[HISS] NbW3 [Immm], at 8 GPa: cell volume per atom = 15.7 Å³ per atom